formula; symmetry; method; result
TiYLa2O6; P3m1, trigonal; SevenNet-l3i5 (machine-learned potential); unit cell volume (10 atoms) 140.7 Å³
TiScC2; R-3m, rhombohedral; r²SCAN; "unit cell volume (hexagonal axes) 136.1 Å³; number of formula units Z 3"
ZnBaF4; Cmc21, orthorhombic; r2SCAN+rVV10; "unit cell volume (Z = 4) 347.5 Å³; volume per atom 14.48 Å³"
Ta2Si; I4/mcm, tetragonal; PET-OMAD-S (machine-learned potential); unit cell volume (Z = 4) 189.8 Å³
NiRh2TiB; P4/mmm, tetragonal; r2SCAN+rVV10; "unit cell volume 62.25 Å³; number of atoms in the cell 5"
4H-SnS2; P63mc; HSE06+D3; unit cell volume (6 atoms) 140.9 Å³
InCo3N; Pm-3m; r²SCAN; "unit cell volume 55.99 Å³; number of atoms in the cell 5"
LiPdV2; P4/mmm, tetragonal; LDA; "unit cell volume 50.03 Å³; number of atoms in the cell 4"